DFT results

cubic Sr2NiRuO6 (Fm-3m, cubic) | r²SCAN+U | average Bader charge of Sr 1.65 e | average Bader charge of Ni 1.42 e | average Bader charge of Ru 2.23 e | average Bader charge of O -1.16 e